Computed values

Within r²SCAN, Ca10(O2)(PO4)6 in P-3 is found to have a one-dimensional rms displacement of Ca atoms at 0 K of 0.049 Å, a one-dimensional rms displacement of P atoms at 0 K of 0.040 Å and a one-dimensional rms displacement of O atoms at 0 K of 0.061 Å. Within r2SCAN+rVV10, Ba₃CaS₄ in Cmmm is found to have a one-dimensional rms displacement of Ba atoms at 0 K of 0.039 Å, a one-dimensional rms displacement of Ca atoms at 0 K of 0.056 Å and a one-dimensional rms displacement of S atoms at 0 K of 0.057 Å. Within r²SCAN, SrAlSi in P6̄m2 is found to have a one-dimensional rms displacement of Sr atoms at 0 K of 0.043 Å, a one-dimensional rms displacement of Al atoms at 0 K of 0.060 Å and a one-dimensional rms displacement of Si atoms at 0 K of 0.057 Å. Within r²SCAN, BaRuO4 in P21/c is found to have a one-dimensional rms displacement of Ba atoms at 0 K of 0.041 Å, a one-dimensional rms displacement of Ru atoms at 0 K of 0.041 Å and a one-dimensional rms displacement of O atoms at 0 K of 0.074 Å. Within r2SCAN+U, CrVO4-type titanium(III) phosphate is found to have a one-dimensional rms displacement of Ti atoms at 0 K of 0.040 Å, a one-dimensional rms displacement of P atoms at 0 K of 0.038 Å and a one-dimensional rms displacement of O atoms at 0 K of 0.054 Å. Ca₂ZnAs₂ in Cmc2₁ was studied in r²SCAN, where its one-dimensional rms displacement of Ca atoms at 0 K equals 0.053 Å, its one-dimensional rms displacement of Zn atoms at 0 K equals 0.048 Å and its one-dimensional rms displacement of As atoms at 0 K equals 0.043 Å. YO(OH) in P21/m was studied in r²SCAN, where its one-dimensional rms displacement of Y atoms at 0 K equals 0.034 Å, its one-dimensional rms displacement of O atoms at 0 K equals 0.058 Å and its one-dimensional rms displacement of H atoms at 0 K equals 0.167 Å. Co3Al2Si3O12 in Ia-3d was studied in r2SCAN+U, where its one-dimensional rms displacement of Co atoms at 0 K equals 0.048 Å, its one-dimensional rms displacement of Al atoms at 0 K equals 0.042 Å, its one-dimensional rms displacement of Si atoms at 0 K equals 0.039 Å and its one-dimensional rms displacement of O atoms at 0 K equals 0.052 Å. Rb3Se2S in P-62m was studied in r2SCAN+rVV10, where its one-dimensional rms displacement of Rb atoms at 0 K equals 0.055 Å, its one-dimensional rms displacement of Se atoms at 0 K equals 0.054 Å and its one-dimensional rms displacement of S atoms at 0 K equals 0.066 Å.